Calculations on holes in Mg4Se3S (Pmn21) with r2SCAN + spin-orbit coupling yield a peak relaxation-time-normalized power factor at room temperature of 7.5 ×10¹⁰ W/(m K² s), a peak relaxation-time-normalized power factor at 600 K of 17 ×10¹⁰ W/(m K² s) and a peak relaxation-time-normalized power factor at 900 K of 25 ×10¹⁰ W/(m K² s).

Calculations on n-type conduction in BaAg2SnSe2S2 (C2) with r2SCAN + spin-orbit coupling (remark: The undoped crystal's own electrons and holes change the coefficient by 10 μV/K or more up to 10¹⁸ per cm³ at 900 K, and the second set's often at heavier doping and lower temperature too. Those values hang on the gap, and on giving electrons and holes the same relaxation time. r2SCAN usually makes a gap too narrow. HSE06 gives these bands a gap of 1.10 eV) yield a peak relaxation-time-normalized power factor at room temperature of 4.3 ×10¹⁰ W/(m K² s), a peak relaxation-time-normalized power factor at 600 K of 9.0 ×10¹⁰ W/(m K² s) and a peak relaxation-time-normalized power factor at 900 K of 12 ×10¹⁰ W/(m K² s).

Calculations on n-type conduction in CaScO(AsO4) (C2/c) with r2SCAN + spin-orbit coupling yield a peak relaxation-time-normalized power factor at room temperature of 2.9 ×10¹⁰ W/(m K² s), a peak relaxation-time-normalized power factor at 600 K of 7.9 ×10¹⁰ W/(m K² s) and a peak relaxation-time-normalized power factor at 900 K of 14 ×10¹⁰ W/(m K² s).

Calculations on holes in BaCuAs (P63/mmc) with r2SCAN + spin-orbit coupling (remark: The undoped crystal's own electrons and holes change the coefficient by 10 μV/K or more up to 10²⁰ per cm³ at 300 K, up to 10²⁰ at 600 K and up to 10²⁰ at 900 K, and the second set's often at heavier doping and lower temperature too. Those values, of which some even have their sign reversed, hang on the overlap, and on giving electrons and holes the same relaxation time. r2SCAN can close a real gap. HSE06 gives these bands a gap of 0.10 eV) yield a peak relaxation-time-normalized power factor at room temperature of 3.3 ×10¹⁰ W/(m K² s), a peak relaxation-time-normalized power factor at 600 K of 11 ×10¹⁰ W/(m K² s) and a peak relaxation-time-normalized power factor at 900 K of 25 ×10¹⁰ W/(m K² s).

With HSE06 + spin-orbit coupling, we obtain for electrons in AgC5O3NH4S (C2) a peak relaxation-time-normalized power factor at room temperature of 12 ×10¹⁰ W/(m K² s), a peak relaxation-time-normalized power factor at 600 K of 19 ×10¹⁰ W/(m K² s) and a peak relaxation-time-normalized power factor at 900 K of 21 ×10¹⁰ W/(m K² s).

With HSE06 + spin-orbit coupling, we obtain for n-type conduction in Hg3Se2S (Cc) a peak relaxation-time-normalized power factor at room temperature of 0.50 ×10¹⁰ W/(m K² s), a peak relaxation-time-normalized power factor at 600 K of 1.8 ×10¹⁰ W/(m K² s) and a peak relaxation-time-normalized power factor at 900 K of 3.6 ×10¹⁰ W/(m K² s).

Calculations on hole carriers in MgAuO2 (Cmmm) with r2SCAN + spin-orbit coupling (remark: The undoped crystal's own electrons and holes change the coefficient by 10 μV/K or more up to 10²⁰ per cm³ at 300 K, up to 10²⁰ at 600 K and up to 10²¹ at 900 K, and the second set's often at heavier doping and lower temperature too. Those values, of which some even have their sign reversed, hang on the overlap, and on giving electrons and holes the same relaxation time. r2SCAN can close a real gap. HSE06 gives these bands a gap of 0.37 eV) yield a peak relaxation-time-normalized power factor at room temperature of 2.2 ×10¹⁰ W/(m K² s), a peak relaxation-time-normalized power factor at 600 K of 9.4 ×10¹⁰ W/(m K² s) and a peak relaxation-time-normalized power factor at 900 K of 19 ×10¹⁰ W/(m K² s).

With r2SCAN + spin-orbit coupling, we obtain for electrons in Y2SeS2 (Immm) a (PF/τ)_max (300 K, abs(S) ≥ 100 μV/K) of 4.2 ×10¹⁰ W/(m K² s) and a (PF/τ)_max (600 K, abs(S) ≥ 100 μV/K) of 17 ×10¹⁰ W/(m K² s).

Calculations on n-type conduction in InSnSbSe (R3m) with r2SCAN + spin-orbit coupling (remark: The undoped crystal's own electrons and holes change the coefficient by 10 μV/K or more up to 10²⁰ per cm³ at 300 K, up to 10²⁰ at 600 K and up to 10²⁰ at 900 K, and the second set's often at heavier doping and lower temperature too. Those values, of which some even have their sign reversed, hang on the overlap, and on giving electrons and holes the same relaxation time. r2SCAN can close a real gap. HSE06 gives these bands no gap) yield a peak relaxation-time-normalized power factor at room temperature of 1.7 ×10¹⁰ W/(m K² s), a peak relaxation-time-normalized power factor at 600 K of 5.6 ×10¹⁰ W/(m K² s) and a peak relaxation-time-normalized power factor at 900 K of 16 ×10¹⁰ W/(m K² s).

With HSE06 + spin-orbit coupling, we obtain for hole carriers in SrBiGaO4 (Cmcm) a (PF/τ)_max (300 K, abs(S) ≥ 100 μV/K) of 32 ×10¹⁰ W/(m K² s).

Calculations on holes in HoPdBi (F-43m) with HSE06 yield a peak relaxation-time-normalized power factor at room temperature of 7.1 ×10¹⁰ W/(m K² s), a peak relaxation-time-normalized power factor at 600 K of 19 ×10¹⁰ W/(m K² s) and a peak relaxation-time-normalized power factor at 900 K of 32 ×10¹⁰ W/(m K² s).

Calculations on electrons in clinopyroxene MgGeO3 (C2/c) with HSE06 + spin-orbit coupling yield a peak relaxation-time-normalized power factor at room temperature of 2.5 ×10¹⁰ W/(m K² s), a peak relaxation-time-normalized power factor at 600 K of 7.0 ×10¹⁰ W/(m K² s) and a peak relaxation-time-normalized power factor at 900 K of 13 ×10¹⁰ W/(m K² s).

Calculations on hole carriers in LiInSiO4 olivine with HSE06 + spin-orbit coupling yield a peak relaxation-time-normalized power factor at room temperature of 22 ×10¹⁰ W/(m K² s), a peak relaxation-time-normalized power factor at 600 K of 30 ×10¹⁰ W/(m K² s) and a peak relaxation-time-normalized power factor at 900 K of 31 ×10¹⁰ W/(m K² s).

Calculations on n-type conduction in Sr4MgSi2N6 (Fddd) with r2SCAN + spin-orbit coupling yield a peak relaxation-time-normalized power factor at room temperature of 6.4 ×10¹⁰ W/(m K² s), a peak relaxation-time-normalized power factor at 600 K of 14 ×10¹⁰ W/(m K² s) and a peak relaxation-time-normalized power factor at 900 K of 21 ×10¹⁰ W/(m K² s).

With r2SCAN + spin-orbit coupling, we obtain for holes in Al2SbP (I-42d) a peak relaxation-time-normalized power factor at room temperature of 11 ×10¹⁰ W/(m K² s), a peak relaxation-time-normalized power factor at 600 K of 37 ×10¹⁰ W/(m K² s) and a peak relaxation-time-normalized power factor at 900 K of 64 ×10¹⁰ W/(m K² s).

Calculations on hole carriers in BiMg2AlO6 (R3) with HSE06 + spin-orbit coupling yield a peak relaxation-time-normalized power factor at room temperature of 22 ×10¹⁰ W/(m K² s), a peak relaxation-time-normalized power factor at 600 K of 40 ×10¹⁰ W/(m K² s) and a peak relaxation-time-normalized power factor at 900 K of 44 ×10¹⁰ W/(m K² s).

Calculations on holes in ZnSbF7 (Imma) with r2SCAN + spin-orbit coupling yield a peak relaxation-time-normalized power factor at room temperature of 8.6 ×10¹⁰ W/(m K² s), a peak relaxation-time-normalized power factor at 600 K of 18 ×10¹⁰ W/(m K² s) and a peak relaxation-time-normalized power factor at 900 K of 24 ×10¹⁰ W/(m K² s).

With r2SCAN + spin-orbit coupling, we obtain for hole carriers in rock-salt tin selenide (Fm-3m) (remark: The undoped crystal's own electrons and holes change the coefficient by 10 μV/K or more up to 10¹⁸ per cm³ at 300 K, up to 10¹⁹ at 600 K and up to 10²⁰ at 900 K, and the second set's often at heavier doping and lower temperature too. Those values, of which some even have their sign reversed, hang on the gap, and on giving electrons and holes the same relaxation time. r2SCAN usually makes a gap too narrow. HSE06 gives these bands a gap of 0.20 eV) a (PF/τ)_max (300 K, abs(S) ≥ 100 μV/K) of 21 ×10¹⁰ W/(m K² s) and a (PF/τ)_max (600 K, abs(S) ≥ 100 μV/K) of 81 ×10¹⁰ W/(m K² s).

With HSE06 + spin-orbit coupling, we obtain for holes in ZrTi2Ni9 (R-3m) a peak relaxation-time-normalized power factor at room temperature of 0.29 ×10¹⁰ W/(m K² s), a peak relaxation-time-normalized power factor at 600 K of 4.5 ×10¹⁰ W/(m K² s) and a peak relaxation-time-normalized power factor at 900 K of 12 ×10¹⁰ W/(m K² s).

With HSE06 + spin-orbit coupling, we obtain for hole carriers in CdSnSbP (I212121) a peak relaxation-time-normalized power factor at room temperature of 4.7 ×10¹⁰ W/(m K² s), a peak relaxation-time-normalized power factor at 600 K of 18 ×10¹⁰ W/(m K² s) and a peak relaxation-time-normalized power factor at 900 K of 39 ×10¹⁰ W/(m K² s).

With HSE06 + spin-orbit coupling, we obtain for hole carriers in BeAs2 (P21/c) a peak relaxation-time-normalized power factor at room temperature of 10 ×10¹⁰ W/(m K² s), a peak relaxation-time-normalized power factor at 600 K of 22 ×10¹⁰ W/(m K² s) and a peak relaxation-time-normalized power factor at 900 K of 35 ×10¹⁰ W/(m K² s).

With r2SCAN + spin-orbit coupling, we obtain for hole carriers in C8H4N4O2Pb (C2221) a peak relaxation-time-normalized power factor at room temperature of 14 ×10¹⁰ W/(m K² s), a peak relaxation-time-normalized power factor at 600 K of 14 ×10¹⁰ W/(m K² s) and a peak relaxation-time-normalized power factor at 900 K of 12 ×10¹⁰ W/(m K² s).

With r2SCAN + spin-orbit coupling, we obtain for electrons in K4Na2TeO6 (P21/c) a peak relaxation-time-normalized power factor at room temperature of 2.8 ×10¹⁰ W/(m K² s), a peak relaxation-time-normalized power factor at 600 K of 7.6 ×10¹⁰ W/(m K² s) and a peak relaxation-time-normalized power factor at 900 K of 14 ×10¹⁰ W/(m K² s).

With HSE06 + spin-orbit coupling, we obtain for n-type conduction in Sr4Bi2O (I4mm) a peak relaxation-time-normalized power factor at room temperature of 4.1 ×10¹⁰ W/(m K² s), a peak relaxation-time-normalized power factor at 600 K of 15 ×10¹⁰ W/(m K² s) and a peak relaxation-time-normalized power factor at 900 K of 29 ×10¹⁰ W/(m K² s).

With HSE06 + spin-orbit coupling, we obtain for electrons in SnGe2O6 (C2/c) a peak relaxation-time-normalized power factor at room temperature of 2.5 ×10¹⁰ W/(m K² s), a peak relaxation-time-normalized power factor at 600 K of 6.8 ×10¹⁰ W/(m K² s) and a peak relaxation-time-normalized power factor at 900 K of 12 ×10¹⁰ W/(m K² s).

With r2SCAN + spin-orbit coupling, we obtain for n-type conduction in ordered CuIn0.5Ga0.5Te2 (I-4) (remark: The undoped crystal's own electrons and holes change the coefficient by 10 μV/K or more up to 10¹⁸ per cm³ at 900 K, and the second set's often at heavier doping and lower temperature too. Those values hang on the gap, and on giving electrons and holes the same relaxation time. r2SCAN usually makes a gap too narrow. HSE06 gives these bands a gap of 1.00 eV) a (PF/τ)_max (300 K, abs(S) ≥ 100 μV/K) of 1.0 ×10¹⁰ W/(m K² s) and a (PF/τ)_max (600 K, abs(S) ≥ 100 μV/K) of 30 ×10¹⁰ W/(m K² s).

Calculations on n-type conduction in CdInSbTe (R3m) with HSE06 + spin-orbit coupling yield a peak relaxation-time-normalized power factor at room temperature of 0.83 ×10¹⁰ W/(m K² s), a peak relaxation-time-normalized power factor at 600 K of 2.4 ×10¹⁰ W/(m K² s) and a peak relaxation-time-normalized power factor at 900 K of 7.4 ×10¹⁰ W/(m K² s).

With r2SCAN + spin-orbit coupling, we obtain for holes in BiAlF6 (R-3) (remark: The holes are so heavy that they may hop rather than move in bands, which the calculation assumes) a peak relaxation-time-normalized power factor at room temperature of 9.5 ×10¹⁰ W/(m K² s), a peak relaxation-time-normalized power factor at 600 K of 9.9 ×10¹⁰ W/(m K² s) and a peak relaxation-time-normalized power factor at 900 K of 8.2 ×10¹⁰ W/(m K² s).

Calculations on electrons in NaLiSe (Pnma) with HSE06 + spin-orbit coupling yield a peak relaxation-time-normalized power factor at room temperature of 2.0 ×10¹⁰ W/(m K² s), a peak relaxation-time-normalized power factor at 600 K of 5.5 ×10¹⁰ W/(m K² s) and a peak relaxation-time-normalized power factor at 900 K of 9.7 ×10¹⁰ W/(m K² s).

Calculations on hole carriers in ordered Sr0.5Ca1.5Sn (Pmc21) with r2SCAN + spin-orbit coupling (remark: The undoped crystal's own electrons and holes change the coefficient by 10 μV/K or more up to 10¹⁸ per cm³ at 600 K and up to 10¹⁹ at 900 K, and the second set's often at heavier doping and lower temperature too. Those values, of which some even have their sign reversed, hang on the gap, and on giving electrons and holes the same relaxation time. r2SCAN usually makes a gap too narrow. HSE06 gives these bands a gap of 0.57 eV) yield a peak relaxation-time-normalized power factor at room temperature of 4.8 ×10¹⁰ W/(m K² s), a peak relaxation-time-normalized power factor at 600 K of 10 ×10¹⁰ W/(m K² s) and a peak relaxation-time-normalized power factor at 900 K of 15 ×10¹⁰ W/(m K² s).

Calculations on holes in ZnSiN2 (I-42d) with r2SCAN + spin-orbit coupling yield a peak relaxation-time-normalized power factor at room temperature of 18 ×10¹⁰ W/(m K² s), a peak relaxation-time-normalized power factor at 600 K of 47 ×10¹⁰ W/(m K² s) and a peak relaxation-time-normalized power factor at 900 K of 59 ×10¹⁰ W/(m K² s).

Calculations on n-type conduction in ordered CdSnAs1.5P0.5 (C2) with r2SCAN + spin-orbit coupling (remark: The undoped crystal's own electrons and holes change the coefficient by 10 μV/K or more up to 10¹⁸ per cm³ at 600 K and up to 10¹⁸ at 900 K, and the second set's often at heavier doping and lower temperature too. Those values hang on the gap, and on giving electrons and holes the same relaxation time. r2SCAN usually makes a gap too narrow. HSE06 gives these bands a gap of 0.50 eV) yield a (PF/τ)_max (600 K, abs(S) ≥ 100 μV/K) of 1.6 ×10¹⁰ W/(m K² s) and a (PF/τ)_max (900 K, abs(S) ≥ 100 μV/K) of 3.3 ×10¹⁰ W/(m K² s).